## BaCrO₆RuSr (space group P3m1)
r2SCANh results
band gap calculated with the r2SCANh hybrid functional: 1.57 eV
E_g,dir − E_g (r2SCANh): 0.03 eV